Calculated properties

r2SCAN with spin–orbit coupling predicts that hole-type charge carriers in Bi2WO6 (bismuth tungstate) (#136) has a Seebeck coefficient at 300 K and a carrier concentration of 1e+18 cm⁻³ of 465 μV/K, a Seebeck coefficient at 300 K and a carrier concentration of 1e+19 cm⁻³ of 272 μV/K, a Seebeck coefficient at 300 K and a carrier concentration of 1e+20 cm⁻³ of 118 μV/K and a Seebeck coefficient at 300 K and a carrier concentration of 1e+21 cm⁻³ of 78 μV/K.
r2SCAN+rVV10 with HSE06 band edges gives LaPd3(110) deposited on cubic ZnS(110) (remark: this method failed a lab check: a barrier's change between two metals on one substrate) an electron injection barrier of 1.50 eV and a hole injection barrier of 1.91 eV.